Calculated properties

trigonal YCuTe<sub>2</sub> (#164) / HSE / softest optical mode frequency at q = 0 (negative if unstable): 20.52 1/cm
monoclinic NaCdI<sub>3</sub> (#12), in the AgCdI<sub>3</sub> lattice / rVV10 / softest optical mode frequency at q = 0 (negative if unstable): -32.10 1/cm
monoclinic Ti<sub>5</sub>Te (#12), in the Zr<sub>5</sub>Te lattice / r²SCAN / softest optical mode frequency at q = 0 (negative if unstable): 37.24 1/cm
tetragonal LaHg<sub>3</sub>Al (#107), (001) biaxial strain, ε = +1% / r²SCAN / softest optical mode frequency at q = 0 (negative if unstable): 30.34 1/cm
cubic Zr<sub>3</sub>Zn (#221) / r²SCAN / softest optical mode frequency at q = 0 (negative if unstable): 148.8 1/cm
orthorhombic TaNbAu<sub>8</sub> (#65) / PET-OMAD-S (machine-learned potential) / softest optical mode frequency at q = 0 (negative if unstable): 52.06 1/cm
hexagonal YHBrI (#186), +2% axial strain in the [0001] direction / PET-OMAD-S+D3(BJ) (machine-learned potential) / softest optical mode frequency at q = 0 (negative if unstable): 20.54 1/cm
Ge8SiC (Imm2) / GGA-PBEsol / softest optical mode frequency at q = 0 (negative if unstable): 58.56 1/cm
rhombohedral Ti<sub>2</sub>Ni<sub>2</sub>GeSi (#160), in the Ti<sub>2</sub>Pt<sub>2</sub>GeSi lattice / HSE / softest optical mode frequency at q = 0 (negative if unstable): 78.34 1/cm
ZrTiTe4 (P2/m), +3.6% shear strain between [010] and [100] / DFT-LDA / softest optical mode frequency at q = 0 (negative if unstable): 82.61 1/cm
rhombohedral Bi<sub>2</sub>Te<sub>3</sub> (#166), -1.2% axial strain in the [1-100] direction / r²SCAN+D3(BJ) / softest optical mode frequency at q = 0 (negative if unstable): 38.55 1/cm
rhombohedral BaZrP<sub>2</sub> (#166) / r²SCAN / softest optical mode frequency at q = 0 (negative if unstable): 95.91 1/cm
tetragonal In<sub>2</sub>Al<sub>2</sub>P<sub>3</sub>As (#115), +3% strain along [110], no Poisson relaxation / GFN1-xTB (tight binding) / softest optical mode frequency at q = 0 (negative if unstable): 37.53 1/cm
tetragonal Sr<sub>5</sub>CaMg<sub>2</sub>Ag<sub>4</sub> (#139), in the BaSr<sub>5</sub>Mg<sub>2</sub>Ag<sub>4</sub> lattice / r²SCAN / softest optical mode frequency at q = 0 (negative if unstable): 34.64 1/cm
hexagonal Mn<sub>3</sub>Ge, (0001) biaxial strain, ε = +0.8% / GGA-PBEsol / softest optical mode frequency at q = 0 (negative if unstable): 126.9 1/cm
tetragonal LaRuCoB<sub>2</sub> (#119) / HSE / softest optical mode frequency at q = 0 (negative if unstable): 101.5 1/cm
tetragonal Ag<sub>2</sub>AuIn (#123), in the Pd<sub>2</sub>AuIn lattice / r²SCAN / softest optical mode frequency at q = 0 (negative if unstable): 82.19 1/cm
hexagonal HfCu<sub>2</sub>Al (#194) / SevenNet-0 (machine-learned potential) / softest optical mode frequency at q = 0 (negative if unstable): 67.38 1/cm
tetragonal Ba<sub>3</sub>BeN<sub>2</sub>O (#123) / GGA-PBEsol (remark: doubtful: two programs disagree under PBEsol) / softest optical mode frequency at q = 0 (negative if unstable): -25.39 1/cm
cubic MnIn<sub>12</sub> (#204) / SevenNet-l3i5 (machine-learned potential) / softest optical mode frequency at q = 0 (negative if unstable): 22.18 1/cm
L12 Pt<sub>3</sub>Ga / WC / softest optical mode frequency at q = 0 (negative if unstable): 88.07 1/cm
A15 Fe (#223) / HSE / softest optical mode frequency at q = 0 (negative if unstable): -81.76 1/cm
trigonal NbWTiC<sub>3</sub> (#156) / PET-MAD-S 1.6 (machine-learned potential) / softest optical mode frequency at q = 0 (negative if unstable): 89.31 1/cm
monoclinic K<sub>2</sub>HSI (#11) / PET-MAD-S 1.6 (machine-learned potential) / softest optical mode frequency at q = 0 (negative if unstable): 36.99 1/cm
Ag2 Ge1 S3 Te1 Zn1 (Cm, no. 8) / MACE-MPA-0+D3(BJ) (machine-learned potential) / softest optical mode frequency at q = 0 (negative if unstable): 40.85 1/cm
hexagonal CePdSb (#194) / r²SCAN / softest optical mode frequency at q = 0 (negative if unstable): -44.06 1/cm
orthorhombic HfYB<sub>4</sub> (#47) / DFT-LDA / softest optical mode frequency at q = 0 (negative if unstable): 185.8 1/cm
tetragonal YScIn<sub>2</sub>N<sub>4</sub> (#123) / PET-OMAD-S (machine-learned potential) / softest optical mode frequency at q = 0 (negative if unstable): -84.05 1/cm
rhombohedral BaSrPtSi (#160) / GGA-PBEsol / softest optical mode frequency at q = 0 (negative if unstable): 65.50 1/cm / phonon resistivity ρ<sub>ph</sub> perpendicular to c at T = 300 K: 60.79 μΩ·cm / phonon-limited resistivity along the c axis at 300 K: 604.7 μΩ·cm / EPC constant λ: 0.311 / mean free path of electrons at 300 K: 4.570 nm
rhombohedral TiRuO<sub>3</sub> (#166) / PET-OMat-S (machine-learned potential) / softest optical mode frequency at q = 0 (negative if unstable): -443.8 1/cm
tetragonal NiAg<sub>4</sub>Al<sub>5</sub> (#123) / PET-OMat-S (machine-learned potential) / softest optical mode frequency at q = 0 (negative if unstable): 22.87 1/cm
Cs2TaOCl5 (I4mm) / r²SCAN+D3(BJ) / softest optical mode frequency at q = 0 (negative if unstable): 22.14 1/cm / mean high-frequency relative permittivity: 2.824 / orientationally averaged refractive index in the long-wavelength limit: 1.680 / optical birefringence (extraordinary minus ordinary): -0.050